Calculated properties

Formula & Symmetry & System & Method & Remark & Result \\
\hline
C19Cr2Fe3O19Sb2 & P-1, triclinic & uniaxial [010] strain of -3% & r²SCAN+rVV10 & - & computed band gap 1.87 eV \\
xenotime YPO4 & I41/amd & Ca on Y's site & r²SCAN with HSE06 band edges & further charges may be stable & emission width at 300 K (electron capture at charge 0) 0.77 eV \\